Calculated properties

With r2SCAN+D3(BJ)-ATM, we obtain for Ba substituting for Mg (6-fold site) in Mg3Nb6O11 (space group P-3m1) (1 in 6) a substitution energy of 3.0 eV.

With DFT (r2SCAN), we obtain for Y<sub>2</sub>NiPtGa<sub>4</sub> (space group Amm2, no. 38) a nearest neighbours (Ga–Ga) of 2.50 Å, a nearest neighbours (Ni–Ga) of 2.50 Å, a nearest neighbours (Pt–Ga) of 2.61 Å, a nearest neighbours (Y–Ni) of 2.87 Å and a nearest neighbours (Y–Pt) of 2.89 Å.

With DFT (r2SCAN), we obtain for TiZnSb (space group P4/nmm) a reflectance (450 nm) of 47 %, a reflectance (550 nm) of 45 %, a reflectance (633 nm) of 49 % and a reflectance (650 nm) of 49 %.

Calculations on Nb<sub>7</sub>Pt (space group R-3m, no. 166) with DFT (r2SCAN) yield a states at Fermi level with spin-orbit coupling of 0.58 per eV per atom and a cohesive energy with spin-orbit coupling of 6.43 eV/atom.

Calculations on KTlPbI4 (space group Cm) with DFT (PBEsol) yield a formation energy of -1.0 eV per atom.

Calculations on ZrNCl (space group R-3m) with r2SCAN+rVV10 yield a rms displacement along one axis at 298 K (Zr) of 0.067 Å, a rms displacement along one axis at 298 K (N) of 0.074 Å and a rms displacement along one axis at 298 K (Cl) of 0.092 Å.

With DFT (r2SCAN), we obtain for Sc2Mo3O12 (space group Pbcn) a hole mass (along b) of 5.6 m_e, a hole mass (along c) of 6.1 m_e and a hole mass (along a) of 14 m_e.

With DFT (r2SCAN), we obtain for a (210)-oriented RbUO<sub>3</sub> surface (space group Pm-3m, no. 221) a surface energy of 1.1 J/m².

With DFT (r2SCAN), we obtain for Ca<sub>4</sub>MgAg<sub>3</sub> (space group P4/mmm, no. 123) a states at the Fermi level of 0.86 per eV per atom.

Calculations on La<sub>3</sub>BeScS<sub>7</sub> (space group P6<sub>3</sub>, no. 173) (300 K) with DFT (r2SCAN) yield a cubic forces at classical thermal displacements percent of harmonic of 17, a four phonon percent of heat carrying phonons scattering of 4 and a tunnelling percent of conductivity of 13.

With DFT (r2SCAN), we obtain for Y6SnSe2S3 (space group C2/m) a states at Fermi level with spin-orbit coupling of 0.31 per eV per atom.

Calculations on C15 HoIr<sub>2</sub> with DFT (r2SCAN) yield a phonon energy below which half of the resistivity at 77 K lies of 10 meV.

With r2SCAN+rVV10 with HSE06 band edges, we obtain for a substitutional S impurity at the Br site in C<sub>12</sub>H<sub>18</sub>Br<sub>4</sub> (space group Cc, no. 9) (on the 4a site, fractional coordinates 0.29, 0.46, 0.64) a zero phonon line (hole capture at charge -1) of 2.78 eV, a relaxation energy (hole capture at charge -1) of 0.23 eV, a mean phonon energy (hole capture at charge -1) of 82 meV, a classical barrier to nonradiative capture (hole capture at charge -1) of 7.27 eV, an emission peak if radiative (hole capture at charge -1) of 2.56 eV and an emission width at 300 K (hole capture at charge -1) of 0.33 eV.

With DFT (r2SCAN), we obtain for V3Se2S2 (space group Cm) a formation energy of -1.1 eV per atom.

Calculations on a neutral interstitial Ne atom in BaCrSeO<sub>6</sub> (space group C2, no. 5) (supercell size: 27 atoms) with TASK yield a net spin moment of the cell of 6.011 μB and a largest spin moment on one atom of 2.271 μB.

With hybrid DFT (HSE06), we obtain for ZrTa<sub>2</sub>O<sub>7</sub> (space group Pa-3, no. 205) a highest vibration at Γ, without the longitudinal shift, in HSE06 of 1023 cm⁻¹, a strength of the strongest infrared line in HSE06 of 8986 km/mol per formula unit, a strength per volume of all the infrared lines in HSE06 of 72.32 km/mol per Å³, a share of the strongest infrared line in the strength of all, in HSE06 of 63 % and a frequency of the strongest infrared line in HSE06 of 733 cm⁻¹.

Calculations on GaSnO<sub>3</sub> (space group P-31m, no. 162) (lattice parameters set to AlSnO<sub>3</sub> values) with SevenNet-0 (machine-learned potential) yield an elastic constant C11 of 217.5 GPa, an elastic constant C12 of 113.3 GPa, an elastic constant C13 of 74.92 GPa, an elastic constant C33 of 174.0 GPa and an elastic constant C44 of -6.64 GPa.

With DFT (r2SCAN), we obtain for Sc<sub>2</sub>CrAgC (space group P4/mmm, no. 123) a resistivity times mean free path along worst axis of 30.2 ×10⁻¹⁶ Ω m² and a spin polarisation of current of -3 %.

With DFT (r2SCAN), we obtain for Li<sub>2</sub>TiSe<sub>3</sub> (space group Imm2, no. 44) a volume of 25 Å³ per atom.

Calculations on In2CdF4 (space group I4/mmm) with rVV10 yield a lowest optical phonon at the zone centre (negative if imaginary) of 56.41 cm⁻¹.

With DFT (r2SCAN), we obtain for Cd<sub>2</sub>ZnPuO<sub>6</sub> (space group R3, no. 146) an electron mass (in the ab plane) of 24 m_e.

With DFT (r2SCAN), we obtain for Sc<sub>8</sub>C<sub>3</sub>OSe<sub>3</sub> (space group R-3m, no. 166) a mean interband ε2 from 800 to 2500 nm of 10.

Calculations on WMo<sub>3</sub>Se<sub>2</sub>S<sub>6</sub> (space group P3m1, no. 156) with hybrid DFT (HSE06) yield a calculated band gap of 1.2 eV.

With DFT (r2SCAN), we obtain for Sc<sub>2</sub>Pd<sub>4</sub>GaSn (space group R-3m, no. 166) an interband ε2 (3 eV) of 10 and an interband ε2 (5 eV) of 12.

With r2SCAN shifted to the HSE06 gap, we obtain for Ag<sub>3</sub>ZnF<sub>8</sub> (space group Cm, no. 8) a calculated onset above band gap of 0.01 eV, an onset of direct absorption at 10 per μm of 2.28 eV, a direct absorption at 589 nm of 0.00 per μm and an efficiency of an ideal solar cell 0.5 μm thick by direct absorption of 17.3 %.

With DFT (r2SCAN), we obtain for SrIr<sub>2</sub>B<sub>2</sub> (space group Fddd, no. 70) a colour CIELAB (L*) of 70, a colour CIELAB (a*) of 0.00, a colour CIELAB (b*) of -1 and a colour CIELAB (C*) of 1.

With hybrid DFT (HSE06), we obtain for a (101)-oriented WAl surface (space group P4/nmm, no. 129) (thickness t = 11.3 Å) a calculated band gap of 0.0 eV.

Calculations on La3RuSi2 (space group Pnma) with DFT (r2SCAN) yield a mean Bader charge (La) of 1.28 e, a mean Bader charge (Ru) of -1.18 e and a mean Bader charge (Si) of -1.33 e.

With DFT (r2SCAN), we obtain for Sr2Pd6InGe (space group C2/m) a volume of 22 Å³ per atom.

Calculations on holes in the valence band of Mg<sub>3</sub>Nb<sub>2</sub>O<sub>8</sub> (space group Cmce, no. 64) with r2SCAN+SOC (remark: The holes are so heavy that they may hop rather than move in bands, which the calculation assumes) yield a Seebeck coefficient at 900 K (doping 1e+18 per cm³) of 819 μV/K, a Seebeck coefficient at 900 K (doping 1e+19 per cm³) of 620 μV/K, a Seebeck coefficient at 900 K (doping 1e+20 per cm³) of 422 μV/K and a Seebeck coefficient at 900 K (doping 1e+21 per cm³) of 222 μV/K.

With r2SCAN+SOC, we obtain for ZnGa<sub>2</sub>TeSe<sub>3</sub> (space group P1, no. 1) a undoped Seebeck coefficient with scattering by density of states (900 K) of -854 μV/K.

Calculations on NiCuZn<sub>2</sub>Sb (space group P3m1, no. 156) with r2SCAN+rVV10 yield a density of 8.07 g/cm³, an energy above competing phases of 159 meV/atom, a cohesive energy of 3.07 eV/atom and a states at Fermi level of 0.22 per eV per atom.